| crystal | symmetry | functional | result |
|---|---|---|---|
| ordered ZrSb0.25As0.5P0.25 | P-6m2 | r2SCAN meta-GGA | interband ε2 (0.5 eV) 57; interband ε2 (0.75 eV) 43; interband ε2 (1 eV) 37; interband ε2 (1.25 eV) 31; interband ε2 (1.5 eV) 27; interband ε2 (2 eV) 17 |
| Sc4CoGa12 | Im-3m | r2SCAN meta-GGA | interband ε2 (3 eV) 21; interband ε2 (5 eV) 11 |
| ordered Ba0.5Sr0.5RhN | P-4m2 | r2SCAN meta-GGA | interband ε2 (0.5 eV) 24; interband ε2 (0.75 eV) 11; interband ε2 (1 eV) 7.0; interband ε2 (1.25 eV) 6.2; interband ε2 (1.5 eV) 6.4; interband ε2 (2 eV) 4.0 |
| BaY4Al5 | P4/mmm | r2SCAN meta-GGA | interband ε2 (3 eV) 14; interband ε2 (5 eV) 4.3 |
| Y2Ir | Pnma | r2SCAN meta-GGA | interband ε2 (3 eV) 13; interband ε2 (5 eV) 9.3 |
| Zr2Ir2Al | Immm | r2SCAN meta-GGA | interband ε2 (0.5 eV) 39; interband ε2 (0.75 eV) 52; interband ε2 (1 eV) 34; interband ε2 (1.25 eV) 28; interband ε2 (1.5 eV) 21; interband ε2 (2 eV) 11 |
| BaAu5Sn2 | Immm | r2SCAN meta-GGA | interband ε2 (3 eV) 8.5; interband ε2 (5 eV) 5.6 |
| Y5HfRh6 | Immm | r2SCAN meta-GGA | interband ε2 (0.5 eV) 68; interband ε2 (0.75 eV) 41; interband ε2 (1 eV) 30; interband ε2 (1.25 eV) 21; interband ε2 (1.5 eV) 15; interband ε2 (2 eV) 9.7 |